Calculated properties

| Compound | Space group | Method | Average energy of a set of vacancies [eV] |
|---|---|---|---|
| BaIn₂ | #74 | r²SCAN | 1.10 |